r2SCAN+rVV10 predicts that indium sulfide in Pbam has a me*[001] of 0.18 m_e, an electron effective mass along b of 0.21 m_e and an electron effective mass along a of 0.24 m_e.
r2SCAN predicts that silver orthosilicate in P4_2/n has a conduction-band effective mass parallel to the ab plane of 0.74 m_e and a me*[001] of 1.2 m_e.
r2SCAN+U gives CuCo5O8 (copper cobalt oxide) in R-3m a conduction-band effective mass parallel to the ab plane of 1.9 m_e and a me*[001] of 7.4 m_e.
r2SCAN+rVV10 gives Tl3ScU2Se6 (thallium scandium uranium selenide) in C2/m an electron effective mass along a of 0.75 m_e, an electron effective mass along b of 1.0 m_e and an electron effective mass perpendicular to the ab plane of 6.3 m_e.
r2SCAN predicts that SnV4O12 (tin vanadium oxide) in C2 has an effective mass mn* for electrons 31° away from the a axis of 4.1 m_e, an electron effective mass along b of 10 m_e and an electron m* at 31° relative to the a–b plane normal of 11 m_e.
r2SCAN+U gives Ca2BiCrO6 in Cmc21 a me*[001] of 8.4 m_e, an electron effective mass along b of 15 m_e and an electron effective mass along a of 43 m_e.
r2SCAN+rVV10 gives Ba2LaGaS5 in Cmc21 an electron effective mass along a of 0.19 m_e, a me*[001] of 0.57 m_e and an electron effective mass along b of 1.3 m_e.
r2SCAN+rVV10 predicts that Sr3PbCl8 (strontium lead chloride) in I4/mmm has a conduction-band effective mass parallel to the ab plane of 0.76 m_e and a me*[001] of 8.6 m_e.
r2SCAN gives LiSr2Fe2N3 (lithium strontium iron nitride) in C2/c an electron mass 19° off the [101] direction of 0.66 m_e, an electron mass 19° off the [10−1] direction of 4.7 m_e and an electron effective mass along b of 7.0 m_e.
r2SCAN+rVV10 gives C9H10O4 in P21 an electron effective mass along b of 3.4 m_e, a conduction-band effective mass 10° off the bc-plane normal of 15 m_e and an electron effective mass at 10° from the c axis of 21 m_e.
r2SCAN predicts that Ba3InRh2O9 (barium indium rhodium oxide) in P6_3/mmc has a conduction-band effective mass parallel to the ab plane of 5.2 m_e and a me*[001] of 4.9 m_e.
r2SCAN+rVV10 predicts that Na2CaThSe4 (sodium calcium thorium selenide) in P2/m has an electron effective mass along b of 0.58 m_e, an electron effective mass along [101] of 0.59 m_e and an electron effective mass along [10−1] of 3.6 m_e.
r2SCAN+rVV10 predicts that CsCuScBr6 (cesium copper scandium bromide) in P1 has an electron mass 7° off the [110] direction of 2.8 m_e, an electron mass 17° off the [1−11] direction of 6.5 m_e and an electron m* at 18° relative to the a–b plane normal of 30 m_e.
r2SCAN gives maleevite (BaSi2B2O8) an electron effective mass along a of 0.49 m_e, a me*[001] of 0.56 m_e and an electron effective mass along b of 0.58 m_e.
r2SCAN+rVV10 predicts that C13H12N4O2 in P2_1/m has an electron mass 22° off the [101] direction of 1.2 m_e, an electron effective mass along b of 2.5 m_e and an electron mass 3° off the [10−1] direction of 3.0 m_e.
r2SCAN+rVV10 predicts that KGdHgS3 in Cmcm has an electron effective mass along a of 0.31 m_e, a me*[001] of 0.32 m_e and an electron effective mass along b of 0.53 m_e.